AgCrS2 in R-3m, #166 by r2SCAN meta-GGA → electron density of states mass 2.1 m_e, effective density of conduction states at 300 K 7.9e+19 per cm³, distance to the next conduction band of its spin 0.51 eV, hole mass 1.6 m_e, hole density of states mass 2.2 m_e, effective density of valence states at 300 K 8.4e+19 per cm³
Tl2PbCr2O8 in R-3m, #166 by r2SCAN meta-GGA → electron density of states mass 4.0 m_e, effective density of conduction states at 300 K 2e+20 per cm³, distance to the next conduction band 0.00 eV, hole mass 2.2 m_e, hole density of states mass 6.3 m_e, effective density of valence states at 300 K 4e+20 per cm³
C15H11ClN2O3 in P-1, #2 by r²SCAN+rVV10 → electron density of states mass 7.6 m_e, effective density of conduction states at 300 K 5.2e+20 per cm³, distance to the next conduction band 0.00 eV, hole density of states mass 16 m_e, effective density of valence states at 300 K 1.6e+21 per cm³, distance to the next valence band 0.11 eV
Cs3WH8 in I-42m by r2SCAN meta-GGA → electron density of states mass 1.8 m_e, effective density of conduction states at 300 K 5.9e+19 per cm³, distance to the next conduction band of its spin 1.13 eV, hole density of states mass 20 m_e, effective density of valence states at 300 K 2.3e+21 per cm³, distance to the next valence band of its spin 2.03 eV
GdMgFe2O6 in P1 by r²SCAN+U → electron density of states mass 2.0 m_e, effective density of conduction states at 300 K 7.2e+19 per cm³, distance to the next conduction band of its spin 0.32 eV, distance to the conduction bottom of the other spin 0.81 eV, hole mass 1.4 m_e, hole density of states mass 2.2 m_e
K2CeMnO4 in P2/m, #10 by r²SCAN+U → electron density of states mass 20 m_e, effective density of conduction states at 300 K 2.3e+21 per cm³, distance to the next conduction band of its spin 0.00 eV, hole mass 6.1 m_e, hole density of states mass 9.9 m_e, effective density of valence states at 300 K 7.8e+20 per cm³
Tl2CeAcS4 in P2/m by r²SCAN+rVV10 → electron density of states mass 7.4 m_e, effective density of conduction states at 300 K 5.1e+20 per cm³, distance to the next conduction band of its spin 0.00 eV, distance to the conduction bottom of the other spin 0.38 eV, hole density of states mass 15 m_e, effective density of valence states at 300 K 1.5e+21 per cm³
Mg3CoO4 in Cmmm by r²SCAN+U → electron density of states mass 14 m_e, effective density of conduction states at 300 K 1.3e+21 per cm³, distance to the next conduction band of its spin 0.94 eV, hole mass 5.2 m_e, hole density of states mass 11 m_e, effective density of valence states at 300 K 8.6e+20 per cm³